DFT results

crystal & space group & case & functional & remark & result \\
\hline
AgNaAs$_2$O$_6$ & C2/c & - & r2SCAN & - & electrons per atom (filled shells, O 2p) 5.0; band centre from the valence band top (filled shells, O 2p) -3.76 eV \\
In2O3 & Pbcn & interstitial O, in the growth that favours it most & r²SCAN with HSE06 band edges & - & formation energy with Fermi level at valence band top (charge +2) 1.45 eV; formation energy with Fermi level at valence band top (charge 0) 3.01 eV; formation energy with Fermi level at valence band top (charge -1) 5.98 eV; formation energy with Fermi level at valence band top (charge -2) 8.49 eV \\
C$_5$H$_8$F$_4$N$_2$O & C2/c & - & r²SCAN+rVV10 & - & field gradient Vzz (O) -19.6 ×10²¹ V/m²; field gradient's asymmetry (O) 0.67; quadrupole coupling size (O) 12.1 MHz; highest NQR line (O) 3.39 MHz; field gradient Vzz (N) -19.3 ×10²¹ V/m²; field gradient's asymmetry (N) 0.37 \\
amorphous Si56Al44 oxynitride with 11% N & - & - & a learned potential & - & density 2.575 g/cm³; number density 76.861 atoms/nm³; mean coordination of the cations 4.108 \\
ZrPbO$_3$ & R$\bar{3}$c & free holes & r²SCAN+SOC & - & highest power factor over relaxation time (300 K) 12 ×10¹⁰ W/(m K² s); highest power factor over relaxation time (600 K) 33 ×10¹⁰ W/(m K² s); highest power factor over relaxation time (900 K) 50 ×10¹⁰ W/(m K² s) \\
Ta$_3$HfMg$_4$N$_8$ & R$\bar{3}$m & - & r2SCAN & - & elastic constant (C11) 497 GPa; elastic constant (C12) 114 GPa; elastic constant (C13) 94.1 GPa; elastic constant (C33) 430 GPa; elastic constant (C44) 128 GPa; elastic constant (C14) 7.0 GPa \\
CuInW2O8 & C2/c & at 300 K & r2SCAN & - & median free path (heat carriers) 19 nm; median speed (heat carriers) 2.3 km/s; median lifetime (heat carriers) 8.6 ps \\
Sn$_2$Sc$_6$O & P$\bar{3}$m1 & - & r2SCAN & - & bulk modulus 85 GPa \\
SrB$_2$O$_3$F$_2$ & P2$_1$ & - & HSE06 & - & calculated least direct gap 9.67 eV; calculated band gap with spin-orbit coupling 9.13 eV \\
NbAg$_2$F$_8$ & C2/m & - & r²SCAN+rVV10 & - & plasma frequency 1.62 eV; rms Fermi velocity 3.65 ×10⁵ m/s; resistivity times mean free path 68.1 ×10⁻¹⁶ Ω m²; lowest plasma frequency 0.03 eV; highest plasma frequency 2.80 eV; resistivity times mean free path along best axis 22.8 ×10⁻¹⁶ Ω m² \\
CuCoHf$_2$ & P2$_1$/m & - & r2SCAN & - & magnetic moment 0.00 μB/atom \\
HfMnLi$_2$O$_4$ & P4$_1$22 & neutral oxygen monovacancy & r²SCAN+U & - & change of the net moment by a vacancy 0.00 μB \\
CO2-III & Cmce & - & rev-vdW-DF2 & - & calculated band gap 6.41 eV \\
beta-Ca$_3$N$_2$ & - & - & diffusion Monte Carlo on cohesion (with LDA's fixed nodes) & - & cohesive energy by diffusion Monte Carlo 3.89 eV per atom \\
Rh$_3$YB$_2$ & P6/mmm & - & r2SCAN & - & calculated band gap 0.00 eV \\
CH$_5$FO$_4$PSc & P2$_1$2$_1$2$_1$ & - & r²SCAN+rVV10 & - & electron mass (along a) 2.5 m_e \\
C$_{32}$H$_{34}$N$_4$O$_6$ & P$\bar{1}$ & - & HSE06 & - & calculated band gap 2.57 eV \\
ScAu4In & C2/m & - & r2SCAN & - & magnetic moment 0.00 μB/atom \\
ZnCu$_4$Ti & F$\bar{4}$3m & - & r2SCAN & - & reflectance (450 nm) 71 %; reflectance (550 nm) 59 %; reflectance (633 nm) 60 %; reflectance (650 nm) 60 % \\
PtS & P4$_2$/m & vanadium dopant on a platinum site, 2c (0, 0.5, 0) & r²SCAN with HSE06 band edges & further charges may be stable & unpaired electrons (charge +1) 2 \\
SnTa$_2$ZrC$_2$ & P$\bar{6}$m2 & - & r2SCAN & - & elongation of the equilibrium shape 1; share of the equilibrium shape on its main form of face 72 %; mean surface energy of the equilibrium shape 0.97 J/m² \\
Ta$_2$Si$_3$C$_5$ & P3m1 & - & PBEsol & - & lowest optical phonon at the zone centre (negative if imaginary) 55.51 cm⁻¹ \\
BAs & - & film, in (110) orientation,, thickness: approx. 12 Å & PBEsol & - & ionization potential 5.12 eV \\
ZnCaSbF & P4/nmm & (1 0 1) surface, terminated by Ca over ZnF, from the bulk band edges & HSE06 & - & surface ionization energy 3.16 eV \\
Fr4RuO5 & I4 & - & HSE06 & - & calculated band gap 1.69 eV \\
ordered Ga$_{0.25}$Al$_{0.75}$As & P$\bar{4}$3m & interstitial arsenic & r²SCAN with HSE06 band edges & further charges may be stable & zero phonon line (hole capture at charge -1) 0.99 eV; relaxation energy (hole capture at charge -1) 0.18 eV; mean phonon energy (hole capture at charge -1) 32 meV; lower bound on the Huang Rhys factor (hole capture at charge -1) 5.8; classical barrier to nonradiative capture (hole capture at charge -1) 0.90 eV; emission peak if radiative (hole capture at charge -1) 0.81 eV \\
ordered Sc$_{0.5}$In$_{0.5}$N & Pmmn & under an applied pressure of 4 GPa & HSE06 & - & calculated band gap 2.97 eV \\
Sc5Zr5Sb6 & Amm2 & - & r2SCAN & - & mean Bader basin volume (Sc) 14.1 Å³; mean Bader basin volume (Zr) 18.1 Å³; mean Bader basin volume (Sb) 33.9 Å³ \\
VHfCa$_2$O$_6$ & P2$_1$/c & - & HSE06 & - & calculated least direct gap 2.59 eV; calculated band gap with spin-orbit coupling 2.52 eV \\
CuBiCsBr$_5$ & C2/c & - & r²SCAN+rVV10 & - & formation energy -0.99 eV/atom \\
UNF & P4/nmm & - & r2SCAN & - & field gradient Vzz (N) 0.148 ×10²¹ V/m²; field gradient's asymmetry (N) 0.00; quadrupole coupling size (N) 0.073 MHz; highest NQR line (N) 0.055 MHz; field gradient Vzz (F) 1.03 ×10²¹ V/m²; field gradient's asymmetry (F) 0.00 \\
Pd$_3$YS$_4$ & Pm$\bar{3}$n & bromine dopant on a sulfur site, 1/16 substitution & MS0 & doubtful: it includes the strain energy of another functional's geometry & substitution energy 1.13 eV \\